Calculated properties

AgCu2Sc8 (C2/m, no. 12) was studied in r²SCAN, where its energy above hull equals 96 meV/atom, its cohesive energy equals 3.97 eV/atom, its states at Fermi level equals 0.66 per eV per atom, its unenhanced Sommerfeld coefficient equals 17.1 mJ/(mol K²) and its density equals 4.23 g/cm³.

Within r²SCAN, CoRhGe (P4/nmm) is found to have an energy above hull of 104 meV/atom, a cohesive energy of 4.95 eV/atom, a states at Fermi level of 0.34 per eV per atom, an unenhanced Sommerfeld coefficient of 2.43 mJ/(mol K²) and a density of 9.77 g/cm³.

FeCoAs4 (P2/m) was studied in r²SCAN, where its energy above hull equals 18 meV/atom, its cohesive energy equals 3.69 eV/atom, its states at Fermi level equals 0.12 per eV per atom, its unenhanced Sommerfeld coefficient equals 1.68 mJ/(mol K²) and its density equals 7.49 g/cm³.

Within r²SCAN, Co5Fe6Ir (Immm, no. 71) is found to have an energy above hull of 8 meV/atom, a cohesive energy of 5.10 eV/atom, a states at Fermi level of 0.42 per eV per atom, an unenhanced Sommerfeld coefficient of 12.0 mJ/(mol K²), a density of 9.59 g/cm³ and a formation energy with spin-orbit coupling of -0.206 eV/atom.

BGeNb3 (Cmcm, no. 63) was studied in r²SCAN, where its energy above hull equals 77 meV/atom, its cohesive energy equals 6.46 eV/atom, its states at Fermi level equals 0.31 per eV per atom, its unenhanced Sommerfeld coefficient equals 3.70 mJ/(mol K²) and its density equals 7.88 g/cm³.

epsilon-NbN (P63/mmc) was studied in r²SCAN, where its energy above hull equals 0.0 meV/atom, its cohesive energy equals 6.94 eV/atom, its states at Fermi level equals 0.13 per eV per atom, its unenhanced Sommerfeld coefficient equals 0.60 mJ/(mol K²) and its density equals 8.25 g/cm³. Experimentally, NbN (phase not stated) has a cohesive energy of 7.51 eV per atom and a Sommerfeld coefficient of 2.6 mJ/(mol K²) (low-temperature specific heat). Experimentally, NbN (δ, cubic, B1 (rock-salt), Fm-3m) has a density of 8.47 g/cm³ (calculated from X-ray lattice constants).

Within r²SCAN, CInTi2Zr (P4/mmm, no. 123) is found to have an energy above hull of 27 meV/atom, a cohesive energy of 5.65 eV/atom, a states at Fermi level of 0.45 per eV per atom, an unenhanced Sommerfeld coefficient of 5.25 mJ/(mol K²) and a density of 6.29 g/cm³.

Within r²SCAN, PrPt4B (P6/mmm) (remark: 4f levels left out) is found to have an energy above hull of 3 meV/atom, a states at Fermi level of 0.28 per eV per atom, an unenhanced Sommerfeld coefficient of 4.02 mJ/(mol K²), a density of 15.55 g/cm³ and a formation energy with spin-orbit coupling of -0.810 eV/atom.

Within r²SCAN+rVV10, Br8La6Se (R-3, no. 148) is found to have an energy above hull of 53 meV/atom, a cohesive energy of 4.59 eV/atom, a states at Fermi level of 0.54 per eV per atom, an unenhanced Sommerfeld coefficient of 19.1 mJ/(mol K²) and a density of 5.44 g/cm³.

Within r²SCAN, Ag8In2Al (C2/m) is found to have an energy above hull of 38 meV/atom, a cohesive energy of 2.87 eV/atom, a states at Fermi level of 0.25 per eV per atom, an unenhanced Sommerfeld coefficient of 6.6 mJ/(mol K²) and a density of 9.15 g/cm³.

Within r²SCAN, AlIrMg (P-62m, no. 189) is found to have an energy above hull of 110 meV/atom, a cohesive energy of 4.75 eV/atom, a states at Fermi level of 0.31 per eV per atom, an unenhanced Sommerfeld coefficient of 2.19 mJ/(mol K²), a density of 8.30 g/cm³ and a formation energy with spin-orbit coupling of -0.586 eV/atom.

Within r²SCAN, MoP2V (Imm2, no. 44) is found to have an energy above hull of 22 meV/atom, a cohesive energy of 5.06 eV/atom, a states at Fermi level of 0.50 per eV per atom, an unenhanced Sommerfeld coefficient of 4.72 mJ/(mol K²) and a density of 6.28 g/cm³.

La3Pt2 (R-3m, no. 166) was studied in r²SCAN+rVV10, where its energy above hull equals 93 meV/atom, its cohesive energy equals 5.92 eV/atom, its states at Fermi level equals 0.88 per eV per atom, its unenhanced Sommerfeld coefficient equals 10.35 mJ/(mol K²), its density equals 8.51 g/cm³ and its formation energy with spin-orbit coupling equals -0.898 eV/atom.

Within r²SCAN+rVV10, K2Cu2MnTe4 (C2/m) is found to have an energy above hull of 34 meV/atom, a cohesive energy of 3.24 eV/atom, a states at Fermi level of 0.48 per eV per atom, an unenhanced Sommerfeld coefficient of 10.17 mJ/(mol K²), a density of 5.25 g/cm³ and a formation energy with spin-orbit coupling of -0.614 eV/atom.

BaPdSi2 (Pmmn, no. 59) was studied in r²SCAN, where its energy above hull equals 20 meV/atom, its cohesive energy equals 4.50 eV/atom, its states at Fermi level equals 0.34 per eV per atom, its unenhanced Sommerfeld coefficient equals 3.24 mJ/(mol K²) and its density equals 5.45 g/cm³.

Al2Pd7Sr3 (R-3m, no. 166) was studied in r²SCAN, where its energy above hull equals 0.0 meV/atom, its cohesive energy equals 4.21 eV/atom, its states at Fermi level equals 0.35 per eV per atom, its unenhanced Sommerfeld coefficient equals 10.0 mJ/(mol K²) and its density equals 7.53 g/cm³.

SiYZr (P4/nmm, no. 129) was studied in r²SCAN, where its energy above hull equals 44 meV/atom, its cohesive energy equals 5.54 eV/atom, its states at Fermi level equals 0.71 per eV per atom, its unenhanced Sommerfeld coefficient equals 5.01 mJ/(mol K²) and its density equals 5.04 g/cm³.

Ba4Rh2Ag5 (P2/m) was studied in r²SCAN, where its energy above hull equals 96 meV/atom, its cohesive energy equals 3.20 eV/atom, its states at Fermi level equals 0.55 per eV per atom, its unenhanced Sommerfeld coefficient equals 14.3 mJ/(mol K²) and its density equals 7.00 g/cm³.

P2SbSr4 (I-42d, no. 122) was studied in r²SCAN+rVV10, where its energy above hull equals 84 meV/atom, its cohesive energy equals 3.73 eV/atom, its states at Fermi level equals 0.85 per eV per atom, its unenhanced Sommerfeld coefficient equals 14.00 mJ/(mol K²), its density equals 4.17 g/cm³ and its formation energy with spin-orbit coupling equals -1.206 eV/atom.

Rh6Y5Zn (Immm, no. 71) was studied in r²SCAN, where its energy above hull equals 32 meV/atom, its cohesive energy equals 5.35 eV/atom, its states at Fermi level equals 0.27 per eV per atom, its unenhanced Sommerfeld coefficient equals 7.6 mJ/(mol K²) and its density equals 8.31 g/cm³.

Ag5Ga7Sr (Imm2, no. 44) was studied in r²SCAN, where its energy above hull equals 79 meV/atom, its cohesive energy equals 2.88 eV/atom, its states at Fermi level equals 0.27 per eV per atom, its unenhanced Sommerfeld coefficient equals 8.2 mJ/(mol K²) and its density equals 7.66 g/cm³.

Ga2HNi6 (Fm-3m, no. 225) was studied in r²SCAN, where its energy above hull equals 0.0 meV/atom, its cohesive energy equals 4.28 eV/atom, its states at Fermi level equals 0.66 per eV per atom, its unenhanced Sommerfeld coefficient equals 13.95 mJ/(mol K²) and its density equals 9.05 g/cm³.

Rh4Zn3Zr (P4/mmm, no. 123) was studied in r²SCAN, where its energy above hull equals 0.0 meV/atom, its cohesive energy equals 4.66 eV/atom, its states at Fermi level equals 0.34 per eV per atom, its unenhanced Sommerfeld coefficient equals 6.40 mJ/(mol K²) and its density equals 10.17 g/cm³.

Within r²SCAN, Ga4Ir2PdSr (R-3m, no. 166) is found to have an energy above hull of 95 meV/atom, a cohesive energy of 4.49 eV/atom, a states at Fermi level of 0.37 per eV per atom, an unenhanced Sommerfeld coefficient of 6.96 mJ/(mol K²), a density of 9.84 g/cm³ and a formation energy with spin-orbit coupling of -0.545 eV/atom.

Within r²SCAN, BaSr3Ag (Pm-3m) is found to have an energy above hull of 30 meV/atom, a cohesive energy of 2.15 eV/atom, a states at Fermi level of 0.82 per eV per atom, an unenhanced Sommerfeld coefficient of 9.70 mJ/(mol K²) and a density of 3.29 g/cm³.

Within r²SCAN, Mg2Pt2Zn (Immm, no. 71) is found to have an energy above hull of 0.0 meV/atom, a cohesive energy of 4.03 eV/atom, a states at Fermi level of 0.29 per eV per atom, an unenhanced Sommerfeld coefficient of 3.40 mJ/(mol K²), a density of 9.84 g/cm³ and a formation energy with spin-orbit coupling of -0.749 eV/atom.

Within r²SCAN, Al10MgRh2 (Cmcm, no. 63) is found to have an energy above hull of 17 meV/atom, a cohesive energy of 4.15 eV/atom, a states at Fermi level of 0.21 per eV per atom, an unenhanced Sommerfeld coefficient of 6.2 mJ/(mol K²) and a density of 4.03 g/cm³.

Within r²SCAN, YIrZn (Pnma) is found to have an energy above hull of 0.0 meV/atom, a cohesive energy of 4.99 eV/atom, a states at Fermi level of 0.47 per eV per atom, an unenhanced Sommerfeld coefficient of 3.30 mJ/(mol K²), a density of 10.19 g/cm³ and a formation energy with spin-orbit coupling of -0.728 eV/atom.

CHf4In2P (P-3m1, no. 164) was studied in r²SCAN, where its energy above hull equals 50 meV/atom, its cohesive energy equals 5.96 eV/atom, its states at Fermi level equals 0.38 per eV per atom, its unenhanced Sommerfeld coefficient equals 7.12 mJ/(mol K²), its density equals 10.77 g/cm³ and its formation energy with spin-orbit coupling equals -0.805 eV/atom.

FeHf6In2 (P-62m, no. 189) was studied in r²SCAN, where its energy above hull equals 16 meV/atom, its cohesive energy equals 5.48 eV/atom, its states at Fermi level equals 0.85 per eV per atom, its unenhanced Sommerfeld coefficient equals 18.00 mJ/(mol K²), its density equals 12 g/cm³ and its formation energy with spin-orbit coupling equals -0.192 eV/atom.

Within r²SCAN, BaCuGa2Si (Imm2, no. 44) is found to have an energy above hull of 82 meV/atom, a cohesive energy of 3.61 eV/atom, a states at Fermi level of 0.29 per eV per atom, an unenhanced Sommerfeld coefficient of 3.40 mJ/(mol K²) and a density of 5.97 g/cm³.

BiMnRhO6 (P42nm) was studied in r²SCAN+U, where its energy above hull equals 114 meV/atom, its states at Fermi level equals 0.47 per eV per atom, its unenhanced Sommerfeld coefficient equals 9.99 mJ/(mol K²), its density equals 7.52 g/cm³ and its formation energy with spin-orbit coupling equals -1.217 eV/atom.